Calculated properties

r²SCAN+rVV10 run on ZrSn2Se6 [R-3m] finished: mass density = 5.65 g/cm3, E_hull (compound itself excluded from the hull) = 2 meV atom⁻¹, E_coh = 4.05 eV per atom
r²SCAN run on V3Cr3RhGa [#146] (remark: doubtful: a missing or small moment may come from starting with too little spin, or none) finished: mass density = 7.891 g/cm3
r²SCAN run on klockmannite CuSe finished: mass density = 5.95 g/cm3 [observed: density 5.99 g/cm³ (298 K)]
r²SCAN run on Tm10AsS11 [#12] finished: mass density = 7.22 g/cm3, E_hull (compound itself excluded from the hull) = 37 meV atom⁻¹, D(E_F) = 0.27 per eV per atom
r²SCAN+rVV10 run on TiO2-II finished: mass density = 4.35 g/cm3, E_hull (compound itself excluded from the hull) = -148 meV atom⁻¹, E_coh = 6.92 eV per atom [observed: density 4350 kg/m³, or 4.35 g/cm³ (α-PbO2 type, orthorhombic, theoretical (X-ray) density); TiO2 (phase not stated): cohesive energy 6.45 eV per atom (heats of formation)]
r²SCAN run on Ge3MoN4 [Pmc21] finished: mass density = 6.06 g/cm3, E_hull (compound itself excluded from the hull) = 21 meV atom⁻¹, E_coh = 4.80 eV per atom, D(E_F) = 0.06 per eV per atom
r²SCAN+rVV10 run on amorphous (Al2O3)0.491(Na2O)0.227(P2O5)0.1(SiO2)0.182 (remark: a learned potential made the glass) finished: ρ = 2.67 g/cm3
r²SCAN run on Ir8Pd3Hg3CdGa9 [#25] finished: mass density = 14.41 g/cm3, E_coh = 4.45 eV per atom, D(E_F) = 0.312 per eV per atom
r²SCAN+U+rVV10 run on ThTaMoO6 [#7] finished: mass density = 8.17 g/cm3
r²SCAN+rVV10 run on a-Bi0.7Nb0.14Ta0.09Ti0.07Ox (remark: a learned potential made the glass) finished: ρ = 7.76 g/cm3
r²SCAN+rVV10 run on amorphous Si6As27Te49S18 (at.%) (remark: a learned potential made the glass) finished: ρ = 4.761 g/cm3, modulus of elasticity = 19.146 GPa, mean coordination number = 2.460, mean bond length ⟨d⟩ = 2.546 Å, formation energy per atom (E_form) = -0.031 eV per atom
r²SCAN+U run on LaCu7O12 [#204] finished: mass density = 6.59 g/cm3, E_hull (compound itself excluded from the hull) = 97 meV atom⁻¹, D(E_F) = 0.15 per eV per atom
r²SCAN+rVV10 run on ordered Mg0.8Hg0.2S [#82] finished: mass density = 3.31 g/cm3, E_hull (compound itself excluded from the hull) = 55 meV atom⁻¹, E_coh = 3.68 eV per atom
r²SCAN run on TaRh3Si [#10] finished: mass density = 12.18 g/cm3, E_hull (compound itself excluded from the hull) = 77 meV atom⁻¹, E_coh = 6.48 eV per atom, D(E_F) = 0.40 per eV per atom
r²SCAN run on Ho4Pd10Ga21 [#12] finished: mass density = 9.01 g/cm3, E_hull (compound itself excluded from the hull) = -4 meV atom⁻¹, D(E_F) = 0.27 per eV per atom
r²SCAN run on CdZnSi2P4 [#82] finished: mass density = 3.71 g/cm3, E_hull (compound itself excluded from the hull) = 13 meV atom⁻¹, E_coh = 3.52 eV per atom
r²SCAN run on DyNiIn [P-62m] finished: mass density = 9.40 g/cm3, E_hull (compound itself excluded from the hull) = 5 meV atom⁻¹, D(E_F) = 0.91 per eV per atom
r²SCAN run on Fe79Si5P16 glass (at.%) (remark: a learned potential made the glass) finished: ρ = 7.04 g/cm3
r²SCAN run on ReCoB [Pnma] finished: mass density = 14.50 g/cm3, E_coh = 6.30 eV per atom, D(E_F) = 0.62 per eV per atom
r²SCAN run on CrMnPtGa [#216] finished: mass density = 10.7 g/cm3
r²SCAN run on Ti3InB4 [#187] finished: mass density = 5.58 g/cm3, E_hull (compound itself excluded from the hull) = 7 meV atom⁻¹, E_coh = 6.06 eV per atom, D(E_F) = 0.26 per eV per atom
r²SCAN+rVV10 run on LiBiTeO6 [P42nm] finished: mass density = 7.02 g/cm3, E_hull (compound itself excluded from the hull) = 73 meV atom⁻¹, E_coh = 3.92 eV per atom
r²SCAN+U run on VO [#131] finished: mass density = 4.59 g/cm3 [observed: VO (cubic, defect NaCl type, Fm-3m): density 5.76 g/cm³]
r²SCAN run on CsTa(PO4)2 [C2/m] finished: mass density = 4.12 g/cm3
r²SCAN+rVV10 run on HfWSeTe3 [#6] finished: mass density = 8.628 g/cm3, mean distance to the closest neighbouring atom = 2.687 Å, unit cell dimension a = 6.378 Å, cell length b = 3.691 Å, cell parameter along the c axis = 6.738 Å, cell angle beta (conventional cell) = 90.77 deg
r²SCAN run on Ga4Bi3As [#121] finished: mass density = 6.91 g/cm3, E_coh = 2.74 eV per atom, D(E_F) = 0.01 per eV per atom
r²SCAN run on TiVB2C [#166] finished: mass density = 5.07 g/cm3, E_hull (compound itself excluded from the hull) = 39 meV atom⁻¹, E_coh = 6.74 eV per atom, D(E_F) = 0.34 per eV per atom
r²SCAN+rVV10 run on Ba2SnSbO6 [#123] finished: mass density = 6.95 g/cm3, E_hull (compound itself excluded from the hull) = 39 meV atom⁻¹, E_coh = 5.18 eV per atom, D(E_F) = 0.05 per eV per atom
r²SCAN+U run on CaCo15(CO3)16 [#148] finished: mass density = 4.10 g/cm3, E_hull (compound itself excluded from the hull) = 5 meV atom⁻¹
r²SCAN run on SrCuTeO5 [#15] finished: mass density = 5.70 g/cm3
r²SCAN+rVV10 run on Mg4HgCd2ZnSb16 [#1] finished: mass density = 5.73 g/cm3, E_hull (compound itself excluded from the hull) = 44 meV atom⁻¹, E_coh = 2.49 eV per atom
r²SCAN run on LiCu5Mg3Zn4Al4Se16 [#1] finished: mass density = 4.55 g/cm3, E_coh = 3.51 eV per atom